DFT results

compound & symmetry & functional & remark & result \\
\hline
Pt2NiAgAl4 & Amm2 & r2SCAN & - & unit cell volume (16 atoms) 226.3 Å³ \\
ordered Sc0.25In0.25Al0.5N & Cm & PET-OMat-S (machine-learned potential) & - & unit cell volume 167.7 Å³; number of atoms in the cell 16 \\
Ta2AsP & Cm & r2SCAN & - & unit cell volume 264.6 Å³; number of formula units Z 4 \\
InGaO3 & R3c & MACE-MPA-0 (machine-learned potential) & - & unit cell volume (hexagonal axes, 30 atoms) 342.9 Å³ \\
InAl4Sb5 & I-4m2 & r2SCAN & - & unit cell volume 610.6 Å³; number of formula units Z 2 \\
NiMn & P2/m & MEAM (force field) & - & unit cell volume (6 atoms) 70.23 Å³; volume per atom 11.71 Å³ \\
AlInGaAs3 & Cc & GFN1-xTB (tight binding) & - & unit cell volume (24 atoms) 564.2 Å³ \\
BaSn4 & I-4m2 & r2SCAN & - & unit cell volume (Z = 2) 365.7 Å³ \\
Fe7Pb7F34 & C2/m & r²SCAN+rVV10 & not the ground state & unit cell volume (96 atoms) 1335 Å³; volume per atom 13.90 Å³ \\
KNaSb2O6 & R3 & PBEsol & - & unit cell volume (hexagonal axes, 30 atoms) 436.7 Å³ \\
Sn4TeSe3 & Pm-3m & r2SCAN & - & unit cell volume 227.8 Å³; number of formula units Z 1 \\
InAgHf2O6 & I-42m & PBE & - & unit cell volume (Z = 2) 258.6 Å³ \\
Cs2AgF6 & Cmcm & r2SCAN & - & unit cell volume 688.7 Å³; number of atoms in the cell 36; volume per atom 19.13 Å³ \\
BiSnO2Br & Fmm2 & MACE-MPA-0 (machine-learned potential) & - & unit cell volume 1239 Å³; number of atoms in the cell 60 \\
LaAlNb2O8 & Cm & PBE & - & unit cell volume (Z = 2) 356.6 Å³ \\
stannite-type Cu2CdSnTe4 & - & PET-OMat-S (machine-learned potential) & - & unit cell volume 496.9 Å³; number of atoms in the cell 16 \\